r2SCAN run on germanium diphosphide (Pa-3, no. 205) finished: conventional cell volume (12 atoms) = 211.3 Å³
r2SCAN+rVV10 run on AgK₅O₂Te (P4/mmm, no. 123) finished: conventional cell volume (9 atoms) = 263.3 Å³